First-principles data

Compound  Space group  Theory  Result
WMnIr2  P4/mmm  r²SCAN + spin-orbit coupling  manganese orbital moment m$_{orb}$ for S ∥ c 0.057 Bohr magnetons; m$_{orb}$(Mn) for M ∥ [110] 0.061 Bohr magnetons
Nb2CoRh  P4/mmm  r²SCAN + spin-orbit coupling  cobalt orbital moment m$_{orb}$ for S ∥ c 0.062 Bohr magnetons; orbital magnetic moment of cobalt with spins along the a axis 0.059 Bohr magnetons
CoZn6  Fm-3m  r²SCAN + spin-orbit coupling  orbital magnetic moment of cobalt with spins along the a axis 0.047 Bohr magnetons
FeRh$_{9}$Pt$_{2}$ intermetallic  P4/mmm  r²SCAN + spin-orbit coupling  platinum orbital moment m$_{orb}$ for S ∥ c 0.005 Bohr magnetons; orbital magnetic moment of platinum with spins along the a axis 0.006 Bohr magnetons
YZrCo$_{4}$ intermetallic  F-43m  r²SCAN + spin-orbit coupling  orbital magnetic moment of yttrium with spins along the a axis -0.008 Bohr magnetons; orbital magnetic moment of zirconium with spins along the a axis -0.017 Bohr magnetons; orbital magnetic moment of cobalt with spins along the a axis 0.069 Bohr magnetons
Hf2TiFe3  P4/mmm  r²SCAN + spin-orbit coupling  titanium orbital moment m$_{orb}$ for S ∥ c -0.005 Bohr magnetons
Nb$_{6}$FeRu intermetallic  I4/mmm  r²SCAN + spin-orbit coupling  ruthenium orbital moment m$_{orb}$ for S ∥ c 0.010 Bohr magnetons
LiBa$_{2}$Fe$_{2}$N$_{3}$ (lithium barium iron nitride)  C2/c  r²SCAN + spin-orbit coupling  orbital moment μ$_{L}$ of Fe for spins parallel to [1 0 −0.48] 0.035 Bohr magnetons; Fe orbital magnetic moment (spin quantization axis along b) 0.036 Bohr magnetons
Nb$_{2}$MnAl$_{3}$ intermetallic  P6$_{3}$/mmc  r²SCAN + spin-orbit coupling  niobium orbital moment m$_{orb}$ for S ∥ c 0.001 Bohr magnetons; orbital magnetic moment of niobium with spins along the a axis 0.002 Bohr magnetons
Fe$_{8}$Co$_{2}$Ga intermetallic  C2/m  r²SCAN + spin-orbit coupling  Co orbital magnetic moment (spin quantization axis along b) 0.069 Bohr magnetons
Co$_{2}$Pd intermetallic  I4/mmm  r²SCAN + spin-orbit coupling  cobalt orbital moment m$_{orb}$ for S ∥ c 0.086 Bohr magnetons; orbital magnetic moment of cobalt with spins along the a axis 0.073 Bohr magnetons; orbital magnetic moment of palladium with spins along the a axis 0.028 Bohr magnetons
CrAu$_{3}$ intermetallic  P6$_{3}$/mmc  r²SCAN + spin-orbit coupling  gold orbital moment m$_{orb}$ for S ∥ c 0.011 Bohr magnetons; orbital magnetic moment of gold with spins along the a axis 0.011 Bohr magnetons
NiRh6Ga  C2/m  r²SCAN + spin-orbit coupling  Ni orbital magnetic moment (spin quantization axis along b) 0.053 Bohr magnetons
NiVTe$_{2}$ (nickel vanadium telluride)  Pmna  r²SCAN + spin-orbit coupling  V orbital magnetic moment (spin quantization axis along b) -0.022 Bohr magnetons
SrY$_{3}$Fe intermetallic  Pm-3m  r²SCAN + spin-orbit coupling  orbital magnetic moment of yttrium with spins along the a axis -0.003 Bohr magnetons; orbital magnetic moment of iron with spins along the a axis 0.037 Bohr magnetons
Sr$_{2}$MnTaO$_{6}$ (strontium manganese tantalum oxide)  I4/mmm  r²SCAN + spin-orbit coupling  manganese orbital moment m$_{orb}$ for S ∥ c -0.032 Bohr magnetons; m$_{orb}$(Mn) for M ∥ [1 −1 0] -0.006 Bohr magnetons
CoNiRhPt  I-4m2  r²SCAN + spin-orbit coupling  cobalt orbital moment m$_{orb}$ for S ∥ c 0.076 Bohr magnetons; orbital magnetic moment of cobalt with spins along the a axis 0.076 Bohr magnetons
V$_{4}$Cr$_{3}$Ga intermetallic  P4/mmm  r²SCAN + spin-orbit coupling  vanadium orbital moment m$_{orb}$ for S ∥ c -0.016 Bohr magnetons; orbital magnetic moment of vanadium with spins along the a axis -0.015 Bohr magnetons
Ti$_{4}$NbNi intermetallic  P4/mmm  r²SCAN + spin-orbit coupling  nickel orbital moment m$_{orb}$ for S ∥ c 0.007 Bohr magnetons
TiCrAs (titanium chromium arsenide)  P-62m  r²SCAN + spin-orbit coupling  titanium orbital moment m$_{orb}$ for S ∥ c -0.007 Bohr magnetons; orbital magnetic moment of titanium with spins along the a axis -0.009 Bohr magnetons
Y$_{2}$TaMnSi$_{2}$ (yttrium tantalum manganese silicide)  P-4m2  r²SCAN + spin-orbit coupling  tantalum orbital moment m$_{orb}$ for S ∥ c -0.036 Bohr magnetons
Lu$_{2}$CoAl$_{3}$ intermetallic  P6$_{3}$/mmc  r²SCAN + spin-orbit coupling  orbital magnetic moment of lutetium with spins along the a axis 0.000 Bohr magnetons; orbital magnetic moment of cobalt with spins along the a axis 0.064 Bohr magnetons; m$_{orb}$(Co) for M ∥ [120] 0.064 Bohr magnetons
Nb2VFe3  P63/mmc  r²SCAN + spin-orbit coupling  niobium orbital moment m$_{orb}$ for S ∥ c -0.001 Bohr magnetons; orbital magnetic moment of niobium with spins along the a axis -0.007 Bohr magnetons
Ti$_{2}$VMo intermetallic  F-43m  r²SCAN + spin-orbit coupling  orbital magnetic moment of vanadium with spins along the a axis -0.024 Bohr magnetons; orbital magnetic moment of molybdenum with spins along the a axis -0.004 Bohr magnetons
Sc2Mn3RhSi4  P-4m2  r²SCAN + spin-orbit coupling  rhodium orbital moment m$_{orb}$ for S ∥ c -0.008 Bohr magnetons; orbital magnetic moment of rhodium with spins along the a axis 0.011 Bohr magnetons
CrTaO$_{4}$ (chromium(III) tantalate)  C2/m  r²SCAN + spin-orbit coupling  Cr orbital magnetic moment (spin quantization axis along b) -0.037 Bohr magnetons
Sc$_{2}$Co$_{3}$Al intermetallic  R-3m  r²SCAN + spin-orbit coupling  scandium orbital moment m$_{orb}$ for S ∥ c -0.005 Bohr magnetons; cobalt orbital moment m$_{orb}$ for S ∥ c 0.065 Bohr magnetons; orbital magnetic moment of cobalt with spins along the a axis 0.063 Bohr magnetons
FeCoPt$_{2}$ intermetallic  P4/mmm  r²SCAN + spin-orbit coupling  cobalt orbital moment m$_{orb}$ for S ∥ c 0.081 Bohr magnetons
ScMn$_{2}$Sn$_{2}$ intermetallic  I4/mmm  r²SCAN + spin-orbit coupling  scandium orbital moment m$_{orb}$ for S ∥ c 0.004 Bohr magnetons
Ta$_{2}$Mn$_{3}$Si (tantalum manganese silicide)  P6$_{3}$/mmc  r²SCAN + spin-orbit coupling  orbital magnetic moment of tantalum with spins along the a axis -0.009 Bohr magnetons
VRb$_{2}$I$_{4}$Br$_{2}$  C2/m  r²SCAN + spin-orbit coupling  V orbital magnetic moment (spin quantization axis along b) -0.040 Bohr magnetons; I orbital magnetic moment (spin quantization axis along b) 0.010 Bohr magnetons; Br orbital magnetic moment (spin quantization axis along b) 0.004 Bohr magnetons; orbital moment μ$_{L}$ of V for spins parallel to [0.29 0 1] -0.038 Bohr magnetons; orbital moment μ$_{L}$ of I for spins parallel to [0.29 0 1] 0.009 Bohr magnetons; orbital moment μ$_{L}$ of Br for spins parallel to [0.29 0 1] 0.004 Bohr magnetons
Ti$_{2}$FeCo intermetallic  Fm-3m  r²SCAN + spin-orbit coupling  orbital magnetic moment of titanium with spins along the a axis -0.012 Bohr magnetons; orbital magnetic moment of iron with spins along the a axis 0.018 Bohr magnetons; orbital magnetic moment of cobalt with spins along the a axis 0.042 Bohr magnetons